DFT results

C22H18CuN2O18Yb2 (P-1); r2SCAN+rVV10; effective density of valence states at 300 K: 4.7e+20 per cm³; distance to the next valence band of its spin: 0.62 eV; distance to the valence top of the other spin: 0.34 eV
MgCrP4O12 (C2/c); r2SCAN+U; effective density of valence states at 300 K: 7.1e+20 per cm³; distance to the next valence band of its spin: 0.00 eV
Rb3Tl3CoF8 (R-3m); r2SCAN+U; effective density of valence states at 300 K: 9.3e+20 per cm³; distance to the next valence band of its spin: 0.00 eV; distance to the valence top of the other spin: 0.83 eV
RaFe2AmO5 (P4/nmm); r2SCAN+U; effective density of valence states at 300 K: 1.4e+21 per cm³; distance to the next valence band of its spin: 0.00 eV; distance to the valence top of the other spin: 0.06 eV
Ra2AmTaO6 (I4/m); r²SCAN; effective density of valence states at 300 K: 2.6e+20 per cm³; distance to the next valence band of its spin: 0.00 eV; distance to the valence top of the other spin: 2.40 eV
FeVF6 (R-3); r2SCAN+U; effective density of valence states at 300 K: 1.5e+21 per cm³; distance to the next valence band of its spin: 0.00 eV; distance to the valence top of the other spin: 2.65 eV
CrTaMoO6 (C2/c); r2SCAN+U; effective density of valence states at 300 K: 1.3e+20 per cm³; distance to the next valence band of its spin: 0.04 eV; distance to the valence top of the other spin: 1.65 eV
MgNiCrO(PO4)2 (Pnma); r2SCAN+U; effective density of valence states at 300 K: 2.3e+20 per cm³; distance to the next valence band of its spin: 0.00 eV; distance to the valence top of the other spin: 0.40 eV
KCrGeS3 (P2_1/m); r²SCAN; effective density of valence states at 300 K: 4.6e+19 per cm³; distance to the next valence band of its spin: 0.91 eV; distance to the valence top of the other spin: 0.13 eV
CsPuBr2Cl6 (P-1); r2SCAN+rVV10; effective density of valence states at 300 K: 1.9e+20 per cm³; distance to the next valence band of its spin: 0.11 eV; distance to the valence top of the other spin: 0.06 eV
TlEuI3 (Cmcm); r2SCAN+rVV10; effective density of valence states at 300 K: 2.9e+21 per cm³; distance to the next valence band of its spin: 0.00 eV; distance to the valence top of the other spin: 2.51 eV
RbNpWO6 (Imma); r²SCAN; effective density of valence states at 300 K: 3.5e+19 per cm³; distance to the next valence band of its spin: 0.20 eV; distance to the valence top of the other spin: 1.72 eV